Computed values

| Compound | Space group | Case | Functional | Remark | Result |
|---|---|---|---|---|---|
| AlGaS2Se | Cm, no. 8 | - | PET-OMAD-S (machine-learned potential) | - | wavenumber of the lowest-lying optical phonon at the Brillouin zone centre (negative if imaginary) 73.01 cm^-1 |
| GePRu2 | P21/c, no. 14 | - | anisotropic Eliashberg theory in r2SCAN | - | T_c (anisotropic Eliashberg, r2SCAN, any SOC correction included) 0.0 K |
| FePd6Pb2 | I4/mmm | - | DFT (r2SCAN) | the magnetic order is undecided | max. atomic moment 3.49 μB; saturation magnetisation μ_0M_s 0.30 T; magnitude of the spin polarization at the Fermi level 25 %; energy of the lowest non-ferromagnetic order relative to the ferromagnetic state -2 meV per magnetic atom |
| Na5Y4Si4O16F | I-4 | - | DFT (r2SCAN) | - | m_e* 0.54 m0 |
| CFeGe2MnY2 | Cm, no. 8 | - | DFT (r2SCAN) | - | average Bader volume per Y atom 15.2 Å³; average Bader volume per Mn atom 13.1 Å³; average Bader volume per Fe atom 13.6 Å³; average Bader volume per Ge atom 23.3 Å³; average Bader volume per C atom 14.7 Å³ |
| Mg3Pt2RhY3 | P-62m, no. 189 | - | DFT (r2SCAN) | - | average Bader volume per Y atom 16.3 Å³; average Bader volume per Mg atom 7.3 Å³; average Bader volume per Rh atom 42.5 Å³; average Bader volume per Pt atom 38.1 Å³ |
| Ba4C5Ni3 | C2/m, no. 12 | - | DFT (r2SCAN) | - | distance between nearest carbon atoms 1.29 Å; first-neighbor distance r(Ni–C) 1.81 Å; first-neighbor distance r(Ba–C) 2.85 Å |
| SSeSn | P63mc, no. 186 | - | r2SCAN+rVV10 | - | C11 123 GPa; C12 33.5 GPa; C13 12.1 GPa; C33 28.3 GPa; C44 10.3 GPa |
| C4Nb5Ti | C2/m, no. 12 | - | DFT (r2SCAN) | - | theoretical density 7.23 g cm⁻³; energy relative to the most stable decomposition products 48 meV per atom; cohesive energy of the solid 7.37 eV per atom; density of states at the Fermi energy 0.38 per eV per atom |
| KSi2BO6 | P212121 | - | DFT (r2SCAN) | - | square of the largest thickness-shear coupling factor k 0.5 %; largest effective e_31 of a substrate-clamped film 0.12 C/m²; maximum energy harvesting figure of merit 0.31 GPa |
| C14H26N4O8S | P1, no. 1 | - | r2SCAN+rVV10 | - | energy above hull (E_hull) 183 meV per atom; cohesive energy of the solid 4.44 eV per atom; theoretical density 1.47 g cm⁻³ |
| Br7STi3 | P3m1, no. 156 | - | r2SCAN+U+rVV10 | - | energy above hull (E_hull) 15 meV per atom; theoretical density 4.16 g cm⁻³ |
| AgNa3S2 | Ibam, no. 72 | - | DFT (r2SCAN) | - | bulk modulus B_0 32 GPa |
| InLaSSe | Pm, no. 6 | with the lattice vectors of LaAlSeS | DFT-PBEsol | doubtful: the gap is so narrow that the bands may be crossed or inverted | calculated lowest direct bandgap 0.925 eV |
| Rb3Li2AgF9 | P-3m1 | - | DFT (r2SCAN) | - | D(E_F) 0.43 per eV per atom |
| HgGaPaCl6 | P-31c | - | r2SCAN+rVV10 | - | EFG tensor eigenvalue V_zz for Ga 0.46 ×10²¹ V/m²; asymmetry parameter η of the Ga EFG tensor 0.00; magnitude of the Ga quadrupole coupling constant 1.89 MHz; highest pure quadrupole resonance frequency of gallium 0.944 MHz; EFG tensor eigenvalue V_zz for Pa 2.83 ×10²¹ V/m²; asymmetry parameter η of the Pa EFG tensor 0.00 |
| Co2LiRh | Pm, no. 6 | - | DFT (r2SCAN) | - | E_f -0.05 eV per atom |
| Cl5Hg2K | Cmcm, no. 63 | - | r2SCAN+rVV10 | - | E_f -1.13 eV per atom |
| V5RhIr4 | P4/mmm | - | DFT (r2SCAN) | - | magnetic moment per atom 0.27 Bohr magnetons per atom |
| Br9LiMn2Tl3 | P-3m1, no. 164 | - | r2SCAN+U+rVV10 | - | worst-axis ρ_0λ 288 ×10⁻¹⁶ Ω m²; spin polarization of the current 100 % |
| amorphous In8Se80S12 | - | - | r2SCAN+rVV10 | a learned potential made the glass | density (d) 4.243 g cm⁻³; modulus of elasticity 14.611 GPa; average coordination number 2.320; average distance between bonded atoms 2.429 Å; formation energy per atom -0.023 eV per atom |
| AsCoLa2N3Ti | P4/nmm, no. 129 | double counting: fixed, bands: pbesol, kelvin: 600 | PBEsol+DMFT at 600 K with a fixed double counting, paramagnetic | - | DMFT gap in the paramagnetic phase 0.0 eV; m*/m_band (DMFT) 1.56; Sommerfeld parameter γ per f.u. in dynamical mean-field theory (DMFT) 11.6 mJ/(mol K²); largest long-lived local moment along one axis in paramagnetic DMFT 0.33 μB; maximum root-mean-square z component of the instantaneous local moment in DMFT 1.45 μB |
| Ta2Mo9 | C2/m | +2.25% shear strain between [001] and [010] | vdW-DF3-opt2 | - | average DOS within approximately ±0.4 eV of the Fermi level 0.539 states/eV per atom |
| Ir3TiY2 | P63/mmc, no. 194 | - | DFT (r2SCAN) | - | D(E_F) 0.42 per eV per atom |